DFT results

Calculations on pyrite-type OsS2 with HSEsol yield a unit-cell volume (Z = 4) of 172.8 Å³.
Calculations on InPt4Ba in F-43m, No. 216 with optB86b-vdW yield a unit-cell volume (24 atoms) of 473.4 Å³ and a volume per atom of 19.72 Å³.
Calculations on Au in C2/m, No. 12 with PBEsol yield a unit-cell volume of 102.0 Å³ and a number of atoms in the cell of 6.
Calculations on PtCoY2 in P4/mmm, No. 123 with LDA yield a unit-cell volume of 74.35 Å³ and a number of atoms in the cell of 4.
Calculations on CoAs2O6 in P-31m with PBEsol yield a unit-cell volume of 88.74 Å³, a number of formula units Z of 1 and a volume per atom of 9.860 Å³.
With PBE, we obtain for K2OsO2Br4 in I4/mmm a unit-cell volume of 528.8 Å³ and a number of formula units Z of 2.
With r2SCAN, we obtain for AgAsO2 in P2_1, No. 4 a unit-cell volume of 118.2 Å³ and a number of formula units Z of 2.
With r2SCAN+rVV10, we obtain for Nb2Ti4S9 in P-3m1, No. 164 a unit-cell volume (15 atoms) of 267.0 Å³.
Calculations on V11Se16 in P-1, No. 2 with PBEsol yield a unit-cell volume (Z = 1) of 470.1 Å³.
Calculations on DyNiSn4 in Cmmm with PBE yield a unit-cell volume (24 atoms) of 566.2 Å³.
With MACE-MPA-0 (machine-learned potential), we obtain for AuLi4 in I4/m a unit-cell volume of 163.9 Å³ and a number of formula units Z of 2.
With r2SCAN-L, we obtain for Zn6BeTe7 in R3, No. 146 a unit-cell volume (hexagonal axes) of 1167 Å³, a number of atoms in the cell of 42 and a volume per atom of 27.78 Å³.
Calculations on Cu3TaO4 in C2/c with r2SCAN yield a unit-cell volume of 416.0 Å³ and a number of atoms in the cell of 32.
Calculations on BaAl2O(BO3)2 in R32 with r2SCAN+rVV10 yield a unit-cell volume (hexagonal axes) of 531.4 Å³ and a number of formula units Z of 3.
Calculations on SrLi2Te2 in P-3m1, No. 164 with PBE yield a unit-cell volume of 145.2 Å³ and a number of formula units Z of 1.
Calculations on Sr3O2Te in P-3m1, No. 164 with PBEsol yield a unit-cell volume (Z = 1) of 133.0 Å³.
Calculations on Mg2Cd4Se5Te in P3m1 with r2SCAN yield a unit-cell volume (Z = 1) of 348.8 Å³.
Calculations on Zr3Sb2O3 in Cmcm, No. 63 with SevenNet-l3i5 (machine-learned potential) (remark: doubtful: it relaxed to a cell whose proportions differ from the given one's by over 8%) yield a unit-cell volume of 743.0 Å³ and a number of atoms in the cell of 32.
Calculations on SnP in F-43m, No. 216 with PBEsol yield a unit-cell volume of 229.1 Å³ and a number of atoms in the cell of 8.
With r2SCAN, we obtain for Ba2OPo in P4/nmm, No. 129 a unit-cell volume (8 atoms) of 267.3 Å³ and a volume per atom of 33.42 Å³.
Calculations on WLa2O6 in I-42m, No. 121 with PBEsol yield a unit-cell volume of 293.7 Å³ and a number of atoms in the cell of 18.
With r2SCAN, we obtain for PuCaO4 in R-3m, No. 166 a unit-cell volume (hexagonal axes, Z = 3) of 226.4 Å³ and a volume per atom of 12.58 Å³.
Calculations on HgCdTe2 in Pmm2, No. 25 with r2SCAN+rVV10 yield a unit-cell volume of 416.0 Å³ and a number of formula units Z of 3.
With BEEF-vdW, we obtain for K5LiSbAs in R3m a unit-cell volume (hexagonal axes, 24 atoms) of 889.9 Å³.